Computed values

Formula	Theory	Remark	Electronic dielectric constant	ε_static
amorphous Ta2O5–Ga2O3–Nb2O5 (52 mol% Ta2O5, 35 mol% Ga2O3, 13 mol% Nb2O5)	r2SCAN+rVV10	a learned potential made the glass	3.93	15.3
amorphous B37C31H32 (2.208 g/cm3)	r2SCAN+rVV10	a learned potential made the glass; the glass is under strong stress	9.09	13.2
amorphous Ga40In32Zn28 oxide	r2SCAN+rVV10	a learned potential made the glass	4.04	14.0
amorphous TiO2–Nb2O5–Ta2O5 (67.5 mol% TiO2, 23.2 mol% Nb2O5, 9.3 mol% Ta2O5)	r2SCAN+rVV10	a learned potential made the glass	5.08	26.5
amorphous Si46Se54	r2SCAN+rVV10	a learned potential made the glass	6.14	7.96
amorphous Sb46S54 (at.%)	r2SCAN+rVV10	a learned potential made the glass	9.41	21.2
amorphous Si0.75Al0.16B0.09O0.66N0.81	r2SCAN+rVV10	a learned potential made the glass	3.22	6.71
amorphous Si0.81B0.19O0.76N0.76	r2SCAN+rVV10	a learned potential made the glass; the cells have voids	2.95	5.53